DFT results

NaPmBr4 [P2/m]; r2SCAN+rVV10; formation energy per atom: -1.99 eV atom⁻¹
Ta4C5 [I4/m]; LDA (remark: doubtful: it includes the strain energy of another functional's geometry); formation energy per atom: -0.17 eV atom⁻¹
NaAuCdS2 [P3m1]; r²SCAN; formation energy per atom: -0.68 eV atom⁻¹
NiVSe4 [Cm]; r2SCAN+rVV10; formation energy per atom: -0.54 eV atom⁻¹
rock-salt calcium sulfide; PBE0; formation energy per atom: -2.35 eV atom⁻¹; vs experimental value: formation enthalpy = -482 kJ/mol, or -2.5 eV/atom (cubic)
spinel CdSc2Se4; r²SCAN; formation energy per atom: -1.63 eV atom⁻¹
Ca2PdAu3Cd2 [P3m1]; LAK (remark: doubtful: it includes the strain energy of another functional's geometry); formation energy per atom: -0.58 eV atom⁻¹
Ti5CSb3 [P63/mcm]; r²SCAN; formation energy per atom: -0.66 eV atom⁻¹
SrAu2Si2 [I4/mmm]; r²SCAN; formation energy per atom: -0.42 eV atom⁻¹
Al2Ga2PAs3 [Pmm2]; PET-OMAD-S (machine-learned potential); formation energy per atom: -0.39 eV atom⁻¹
TlTaS4 [C2/c]; r2SCAN+rVV10; formation energy per atom: -0.74 eV atom⁻¹
V4ZnAlN2 [P-6m2]; HSE06; formation energy per atom: -0.78 eV atom⁻¹
ordered SrIn0.75Al0.25 [Pmm2]; r²SCAN; formation energy per atom: -0.46 eV atom⁻¹
ZrCu6Al6 [Immm]; r²SCAN; formation energy per atom: -0.37 eV atom⁻¹
Sc5BiSiSe3S2 [Cm]; r²SCAN; formation energy per atom: -1.48 eV atom⁻¹
Sr3CaAg6In2 [Pm]; PBEsol; formation energy per atom: -0.32 eV atom⁻¹
TaSi2C3 [P3m1]; HSE06 (remark: doubtful: it includes the strain energy of another functional's geometry); formation energy per atom: -0.03 eV atom⁻¹
BiAlS3 [Pnma]; r²SCAN; formation energy per atom: -0.82 eV atom⁻¹
Sc3SeI4Cl3 [P3m1]; r2SCAN+rVV10; formation energy per atom: -1.87 eV atom⁻¹
scandium pyrogermanate (Sc2Ge2O7) [Fd-3m]; PBE0; formation energy per atom: -2.65 eV atom⁻¹
TiFe6Ga6 [Immm]; r²SCAN; formation energy per atom: -0.21 eV atom⁻¹
Li2SiTe3 [Imm2]; PBEsol; formation energy per atom: -0.48 eV atom⁻¹
SrNiTeO6 [P312]; r2SCAN+rVV10; formation energy per atom: -1.71 eV atom⁻¹
Mo4Pt3Ir [Cmm2]; PET-OMat-S (machine-learned potential); formation energy per atom: -0.35 eV atom⁻¹
CsAgBiCl6 [C2]; r²SCAN; formation energy per atom: -1.20 eV atom⁻¹
Mn2CoZn [P4mm]; r²SCAN; formation energy per atom: -0.11 eV atom⁻¹
Er12Re5C15 [P-62m]; r²SCAN; formation energy per atom: -0.54 eV atom⁻¹
NaYbP2S6 [P-1]; BEEF-vdW; formation energy per atom: -0.82 eV atom⁻¹
sulphur dioxide (SO2) [Aea2]; RPA@r2SCAN (remark: doubtful: it includes the strain energy of another functional's geometry); formation energy per atom: -1.12 eV atom⁻¹
yttrium oxycyanamide (Y2O2(CN2)) [P-3m1]; rev-vdW-DF2; formation energy per atom: -2.32 eV atom⁻¹
NiNb2O6 [Pbcn]; HSE06; formation energy per atom: -2.50 eV atom⁻¹
La2HfN2S2 [I4/mmm]; r²SCAN; formation energy per atom: -2.18 eV atom⁻¹